Fe3Li2O8Sn (space group Cc, monoclinic) by r2SCAN+U => mean phonon frequency (Li) 428 cm-1, mean phonon frequency (Fe) 255 cm-1, mean phonon frequency (Sn) 198 cm-1, mean phonon frequency (O) 429 cm-1
Gd2O5Ti (space group P21/c, monoclinic) by r²SCAN => mean phonon frequency (Gd) 136 cm-1, mean phonon frequency (Ti) 378 cm-1, mean phonon frequency (O) 405 cm-1
Cr2N6Sr5 (space group C2/c, monoclinic) by r²SCAN => mean phonon frequency (Sr) 130 cm-1, mean phonon frequency (Cr) 338 cm-1, mean phonon frequency (N) 418 cm-1
yttrium orthoniobate (space group I41/amd, tetragonal) by r²SCAN => mean phonon frequency (Y) 174 cm-1, mean phonon frequency (Nb) 284 cm-1, mean phonon frequency (O) 411 cm-1
hafnium fluoride (space group P21/c, monoclinic) by r²SCAN => mean phonon frequency (Hf) 179 cm-1, mean phonon frequency (F) 335 cm-1
Eu5O12Ru2 (space group C2/m, monoclinic) by r²SCAN => mean phonon frequency (Eu) 137 cm-1, mean phonon frequency (Ru) 252 cm-1, mean phonon frequency (O) 398 cm-1
Cs4Se5U (space group I4, tetragonal) by r2SCAN+rVV10 => mean phonon frequency (Cs) 58 cm-1, mean phonon frequency (U) 117 cm-1, mean phonon frequency (Se) 114 cm-1
C14H14Cu2I2N4 (space group P-1, triclinic) by r2SCAN+rVV10 => mean phonon frequency (Cu) 135 cm-1, mean phonon frequency (C) 856 cm-1, mean phonon frequency (N) 730 cm-1, mean phonon frequency (H) 1669 cm-1, mean phonon frequency (I) 69 cm-1
Ba2CaCuF14Mn2 (space group C2/c, monoclinic) by r2SCAN+U => mean phonon frequency (Ba) 93 cm-1, mean phonon frequency (Ca) 224 cm-1, mean phonon frequency (Cu) 215 cm-1, mean phonon frequency (Mn) 309 cm-1, mean phonon frequency (F) 278 cm-1
CrIr3 (space group Pm-3m, cubic) by r²SCAN => mean phonon frequency (Cr) 229 cm-1, mean phonon frequency (Ir) 145 cm-1
Mg4MnSeTe4 (space group I-4, tetragonal) by r2SCAN+rVV10 => mean phonon frequency (Mg) 231 cm-1, mean phonon frequency (Mn) 156 cm-1, mean phonon frequency (Te) 96 cm-1, mean phonon frequency (Se) 131 cm-1
NaGe3P3 (space group Pmc21) by r²SCAN => mean phonon frequency (Na) 133 cm-1, mean phonon frequency (Ge) 179 cm-1, mean phonon frequency (P) 288 cm-1
Al8Fe4Sc (space group I4/mmm, tetragonal) by r²SCAN => mean phonon frequency (Sc) 186 cm-1, mean phonon frequency (Fe) 226 cm-1, mean phonon frequency (Al) 282 cm-1
Ag2BaSSe3Si (space group P1, triclinic) by r2SCAN+rVV10 => mean phonon frequency (Ag) 71 cm-1, mean phonon frequency (Ba) 80 cm-1, mean phonon frequency (Si) 370 cm-1, mean phonon frequency (Se) 141 cm-1, mean phonon frequency (S) 233 cm-1
Cl18In2Nb6V (space group R-3, rhombohedral) by r2SCAN+U => mean phonon frequency (In) 28 cm-1, mean phonon frequency (Nb) 212 cm-1, mean phonon frequency (V) 172 cm-1, mean phonon frequency (Cl) 199 cm-1
BaO6Sr5 (space group C2/m, monoclinic) by r²SCAN => mean phonon frequency (Ba) 107 cm-1, mean phonon frequency (Sr) 140 cm-1, mean phonon frequency (O) 286 cm-1